Simulation summary

Experiment gives InPO4 (orthorhombic, Cmcm) a density of 4.828 g/cm³.
Task: estimate the PBEsol result for InPO4 (space group I-4).
Answer: crystallographic density D_x 3.376 g/cm^3, ⟨d_NN⟩ 1.628 angstrom, lattice constant a 5.199 angstrom, lattice parameter c 7.635 angstrom and average of the 4 shortest interatomic distances from the In site 2.028 angstrom

Q: What does r²SCAN give for FrIrO3 (space group P63/mmc) (remark: metallic, and in good metals electrons carry most of the heat)?
A: The ratio of bulk modulus to shear modulus is 2.27, the longitudinal sound velocity is 2.82 km s⁻¹, the v_t is 1.49 km s⁻¹, the average sound velocity is 1.66 km s⁻¹, the Debye temperature θ_D is 186 K and the κ_L,min is 0.45 W m-1 K-1.

Task: estimate the r²SCAN+U+rVV10 result for Cs4CaMn3Cl12 (space group Im-3m).
Answer: ΔE to next VB (same spin) 0.00 eV

Q: What does r²SCAN give for NdCuSb2 (space group P4/nmm)?
A: The average net Bader charge per Nd atom is 1.53 e, the average net Bader charge per Cu atom is -0.08 e and the average net Bader charge per Sb atom is -0.72 e.

Task: estimate the r²SCAN+SOC result for the (0001) surface of Y2Pd6B (space group R-3m) (film 9.3 angstroms in thickness) (remark: doubtful: it includes the strain energy of another functional's geometry).
Answer: γ_surf 1.36 J m⁻²

Task: estimate the HSE06 result for Na3TbBi2S6 (space group C2/m) (remark: 4f levels left out).
Answer: calculated energy band gap 2.79 eV

Experiment gives the (110) surface of Fe (Im-3m) a work function of 5.05 eV (bcc, single crystal, (110) face).
Task: estimate the LDA result for the (110) surface of bcc Fe (space group Im-3m) (film 5.9 angstroms in thickness).
Answer: work function φ 5.28 eV

Q: What does r²SCAN give for ZrCoCuZn (space group F-43m)?
A: The atomic volume is 14.6 A^3/atom.

Q: What does r²SCAN give for Mn4Ni4BiSb3 (space group P-43m) (remark: doubtful)?
A: The spin polarization ratio near the Fermi energy is 53.30 %.

Q: What does PBEsol give for Al4NAs2Bi (space group I-4)?
A: The wavenumber of the lowest-lying optical phonon at the Brillouin zone centre (negative if imaginary) is 79.51 cm^-1.

Q: What does r²SCAN+rVV10 give for CrTe5 (space group P2/m)?
A: The single-layer total magnetization is 2.4 μB per formula unit, the layer thickness between outermost atomic planes is 3.44 angstrom, the bulk interlayer spacing is 5.87 angstrom and the shortest interatomic distance between layers is 3.25 angstrom.

Q: What does HSE06 give for BaP3 (space group P21/c)?
A: The clamped-ion dielectric permittivity ε(∞) is 8.41, the n is 2.90, the birefringence Δn is 0.371, the reflectivity below the band gap is 0.237 and the electronic contribution to the polarizability is 17.0 Å³ per formula unit.